crystal; case; functional; remark; result
amorphous O66.67Si33.33; Zn at an interstitial site, mean over sites; DFT-HSE06; "this method missed its lab check; a learned potential made the glass; HSE06 spreads holes too much in silica"; "vertical CTL (0 → +1) vs. VBM 2.12 eV; 0 → +1 charge transition level below the conduction band bottom, atoms fixed in the relaxed structure of charge state 0 5.37 eV"
amorphous Ga40O60; H-on-O substitution, mean over sites; DFT-HSE06; "this method missed its lab check; a learned potential made the glass; only 1 of 6 sites gave a value"; "vertical CTL (0 → -1) vs. VBM 4.59 eV; 0 → -1 charge transition level below the conduction band bottom, atoms fixed in the relaxed structure of charge state 0 -0.92 eV"
amorphous N0.5714Si0.4286; Cu at an interstitial site, mean over sites; DFT-HSE06; "this method missed its lab check in oxides; a learned potential made the glass"; "vertical CTL (0 → +1) vs. VBM 1.29 eV; 0 → +1 charge transition level below the conduction band bottom, atoms fixed in the relaxed structure of charge state 0 2.93 eV; vertical CTL (0 → -1) vs. VBM 3.68 eV; 0 → -1 charge transition level below the conduction band bottom, atoms fixed in the relaxed structure of charge state 0 0.55 eV; vertical CTL (-1 → 0) vs. VBM 1.38 eV; -1 → 0 charge transition level below the conduction band bottom, atoms fixed in the relaxed structure of charge state -1 2.79 eV"
amorphous HfSiO4; Sb on Si's site, mean over sites; DFT-HSE06; "this method missed its lab check; a learned potential made the glass"; "vertical CTL (+1 → 0) vs. VBM 5.09 eV; +1 → 0 charge transition level below the conduction band bottom, atoms fixed in the relaxed structure of charge state +1 0.85 eV; vertical CTL (0 → +1) vs. VBM 0.57 eV; 0 → +1 charge transition level below the conduction band bottom, atoms fixed in the relaxed structure of charge state 0 5.38 eV; vertical CTL (0 → -1) vs. VBM 3.83 eV; 0 → -1 charge transition level below the conduction band bottom, atoms fixed in the relaxed structure of charge state 0 2.11 eV"
amorphous Al3O3N; interstitial Al, mean over sites; DFT-HSE06; "this method missed its lab check in oxides; a learned potential made the glass; only 3 of 6 sites gave a value"; "vertical CTL (+2 → +1) vs. VBM 3.59 eV; +2 → +1 charge transition level below the conduction band bottom, atoms fixed in the relaxed structure of charge state +2 0.83 eV"
amorphous Hf18.18La18.18O63.64; Ti-on-Hf substitution, mean over sites; DFT-HSE06; "this method missed its lab check; a learned potential made the glass"; "vertical CTL (+1 → 0) vs. VBM 2.52 eV; +1 → 0 charge transition level below the conduction band bottom, atoms fixed in the relaxed structure of charge state +1 2.80 eV; vertical CTL (0 → -1) vs. VBM 5.17 eV; 0 → -1 charge transition level below the conduction band bottom, atoms fixed in the relaxed structure of charge state 0 0.16 eV; vertical CTL (-1 → 0) vs. VBM 2.62 eV; -1 → 0 charge transition level below the conduction band bottom, atoms fixed in the relaxed structure of charge state -1 2.71 eV"
amorphous Hf18.18N18.18O45.45Si18.18; C at an interstitial site, mean over sites; DFT-HSE06; "this method missed its lab check in oxides; a learned potential made the glass; only 3 of 6 sites gave a value"; "vertical CTL (0 → -1) vs. VBM 3.98 eV; 0 → -1 charge transition level below the conduction band bottom, atoms fixed in the relaxed structure of charge state 0 0.54 eV; vertical CTL (-3 → -2) vs. VBM 1.49 eV; -3 → -2 charge transition level below the conduction band bottom, atoms fixed in the relaxed structure of charge state -3 3.04 eV"
amorphous Al2SiO5; As on Al's site, mean over sites; DFT-HSE06; "this method missed its lab check; a learned potential made the glass; HSE06 spreads holes too much in silica; often inside a band"; "vertical CTL (+1 → +2) vs. VBM -0.12 eV; +1 → +2 charge transition level below the conduction band bottom, atoms fixed in the relaxed structure of charge state +1 5.85 eV"